Computed values

Calculations on Ca6RuSb2 in P-62m, hexagonal with r²SCAN+rVV10 yield an occupation n_4d per Ru atom of 8.3, a mean energy of the filled ruthenium 4d states measured from the Fermi level of -0.89 eV, an occupation n_5s per Sb atom of 1.8, a mean energy of the filled antimony 5s states measured from the Fermi level of -9.08 eV, an occupation n_5p per Sb atom of 4.9 and a mean energy of the filled antimony 5p states measured from the Fermi level of -2.21 eV.